Compound, Method, Valence-band edge of SiO₂ above that of ScF₃ [eV], Conduction-band edge of SiO₂ above that of ScF₃ [eV]
SiO₂ (100) [I-42d] deposited on ScF₃ (110), r2SCAN+rVV10 with HSE06 band edges, 1.60, 0.63